DFT results

GGA-PBEsol run on CeAl2Ge2 [P-3m1, no. 164] finished: cell volume V (5 atoms) = 105.5 Å³
r²SCAN+rVV10 run on InN [P-6m2] finished: volume of the unit cell = 25.88 Å³, number of formula units Z = 1
r²SCAN+rVV10 run on SnIr2O6 [P-31m, no. 162] finished: unit cell volume = 99.72 Å³, number of atoms in the cell = 9, volume per atom = 11.08 Å³
DFT-LDA run on InSc2AlO6 [R3] finished: cell volume V (hexagonal axes) = 319.4 Å³, number of formula units Z = 3
HSE run on MnCrB8 [P2/m, no. 10] finished: unit cell volume (10 atoms) = 71.34 Å³
r²SCAN+U run on AgNiF5 [C2/c] finished: conventional cell volume = 369.0 Å³, number of atoms in the cell = 28
GGA-PBEsol run on AgIn2Sn2 [I4mm] finished: unit cell volume (10 atoms) = 238.6 Å³, volume per atom = 23.86 Å³
r²SCAN run on C54 NbSi2 finished: unit cell volume = 352.3 Å³, number of formula units Z = 8
HSE run on Ca2VO3 [C2/m, no. 12] finished: unit cell volume (12 atoms) = 147.1 Å³
r²SCAN run on ScRh3O6 [Cmmm, no. 65] finished: cell volume V (Z = 2) = 221.2 Å³
GGA-PBEsol run on Au7Si [Fm-3m, no. 225] finished: unit cell volume (32 atoms) = 546.4 Å³
r²SCAN run on fergusonite LaNbO4 finished: unit cell volume = 335.8 Å³, number of atoms in the cell = 24, volume per atom = 13.99 Å³